[a learned potential, at 300 K with vibrations, on a structure that the potential relaxed and DFT didn't] iron germanide (Fe13Ge2) in C2/m: vibrationally corrected equilibrium volume at room temperature (machine learning interatomic potential) = 11.87 Å³ per atom